Task: estimate the r2SCAN+rVV10 result for Heusler Co$_2$FeSi.
Answer: volume of the unit cell 174.4 Å³ and number of formula units Z 4

Task: estimate the rVV10 result for Ti$_2$RuPtGa$_2$ (space group P$\bar{6}$m2).
Answer: volume of the unit cell 92.72 Å³ and number of formula units Z 1

Task: estimate the r2SCAN result for WCoPt$_2$ (space group I4/mmm).
Answer: volume of the unit cell 113.5 Å³ and number of atoms in the cell 8

Q: What does PBEsol give for WIr$_5$ (space group Amm2)?
A: The volume of the unit cell is 171.6 Å³ and the number of atoms in the cell is 12.

Q: What does PBEsol give for MgBeSi2As2P2 (space group C2)?
A: The volume of the unit cell (Z = 2) is 317.2 Å³ and the volume per atom is 19.82 Å³.

Q: What does HISS give for Au2GeSSe2 (space group Cmc21)?
A: The volume of the unit cell (24 atoms) is 695.3 Å³.

Q: What does MEAM (force field) give for PdCu$_5$ (space group C2/m)?
A: The volume of the unit cell is 144.7 Å³, the number of atoms in the cell is 12 and the volume per atom is 12.06 Å³.

Task: estimate the SevenNet-0 (machine-learned potential) result for aluminum tantalate (AlTaO$_4$) (space group Cmc2$_1$).
Answer: volume of the unit cell (Z = 4) 293.8 Å³

Task: estimate the r2SCAN result for Pb$_2$ReTcO$_6$ (space group Imma).
Answer: volume of the unit cell 563.6 Å³ and number of atoms in the cell 40

Q: What does rev-vdW-DF2 give for PbMgSe$_2$ (space group Cm)?
A: The volume of the unit cell (8 atoms) is 215.2 Å³.

Task: estimate the MACE-MPA-0 (machine-learned potential) result for TiNbCo$_4$Ag$_2$ (space group P$\bar{4}$m2).
Answer: volume of the unit cell 109.6 Å³, number of formula units Z 1 and volume per atom 13.70 Å³

Q: What does r2SCAN give for BaMg2As2 (space group I4/mmm)?
A: The volume of the unit cell (Z = 2) is 258.9 Å³.

Task: estimate the r2SCAN+rVV10 result for yellow-phase CsSnI3 (space group Pnma).
Answer: volume of the unit cell 867.0 Å³ and number of formula units Z 4

Q: What does PBE give for cubic zirconia (space group Fm$\bar{3}$m)?
A: The volume of the unit cell (12 atoms) is 132.8 Å³.

Q: What does r2SCAN give for Ni2TiSi (space group Fm-3m)?
A: The volume of the unit cell (Z = 4) is 189.4 Å³ and the volume per atom is 11.84 Å³.

Q: What does r2SCAN give for Ca2Mg3Ir (space group P63/mmc)?
A: The volume of the unit cell (Z = 2) is 279.0 Å³ and the volume per atom is 23.25 Å³.

Q: What does rigid-ion Morse (force field) give for pseudobrookite-type magnesium dititanate?
A: The volume of the unit cell (32 atoms) is 372.8 Å³ and the volume per atom is 11.65 Å³.

Task: estimate the PBEsol result for Sr$_4$TaVN$_2$O$_6$ (space group Amm2).
Answer: volume of the unit cell 389.8 Å³, number of formula units Z 2 and volume per atom 13.92 Å³

Task: estimate the rev-vdW-DF2 result for Rb$_4$Se$_3$S (space group P3m1).
Answer: volume of the unit cell 296.5 Å³ and number of formula units Z 1

Task: estimate the SevenNet-0 (machine-learned potential) result for Ti$_2$Nb$_2$NiCu$_3$ (space group Pmm2).
Answer: volume of the unit cell (Z = 1) 116.1 Å³ and volume per atom 14.52 Å³

Q: What does MS2 give for Ta$_4$CoNi$_3$Si$_4$ (space group Pm)?
A: The volume of the unit cell (Z = 1) is 156.6 Å³ and the volume per atom is 13.05 Å³.

Q: What does r2SCAN give for Cs$_3$AuGe$_4$ (space group Pmmn)?
A: The volume of the unit cell (Z = 2) is 589.3 Å³.

Task: estimate the r2SCAN+rVV10 result for La$_6$P$_5$Te (space group C2/m).
Answer: volume of the unit cell (Z = 2) 685.9 Å³

Q: What does rev-vdW-DF2 give for TaSn$_3$Se$_6$Te$_2$ (space group P$\bar{6}$m2)?
A: The volume of the unit cell is 304.6 Å³ and the number of formula units Z is 1.

Task: estimate the HSE06 result for SrAg$_2$Ga (space group R$\bar{3}$m).
Answer: volume of the unit cell (hexagonal axes, Z = 3) 300.8 Å³

Q: What does r2SCAN+rVV10 give for HgGa$_2$Te$_2$ (space group P$\bar{6}$m2)?
A: The volume of the unit cell is 156.5 Å³, the number of atoms in the cell is 5 and the volume per atom is 31.30 Å³.

Task: estimate the r2SCAN+D3(BJ) result for InBiSb$_2$Se$_2$Te$_4$ (space group Pm).
Answer: volume of the unit cell (Z = 1) 307.8 Å³

Q: What does HSE06+D3(BJ) give for boron monoselenide (BSe) (space group R$\bar{3}$m)?
A: The volume of the unit cell (hexagonal axes) is 184.7 Å³, the number of atoms in the cell is 12 and the volume per atom is 15.39 Å³.

Q: What does r2SCAN give for ZnScInS$_4$ (space group Imma)?
A: The volume of the unit cell is 591.6 Å³ and the number of formula units Z is 4.

Q: What does r2SCAN give for ZrMoTc2 (space group Fm-3m)?
A: The volume of the unit cell (Z = 4) is 258.1 Å³ and the volume per atom is 16.13 Å³.

Task: estimate the r2SCAN+rVV10 result for Bi3GeS6 (space group Cmc21).
Answer: volume of the unit cell 1001 Å³ and number of atoms in the cell 40

Task: estimate the HSEsol result for MgGeTeO6 (space group P42nm).
Answer: volume of the unit cell (18 atoms) 180.4 Å³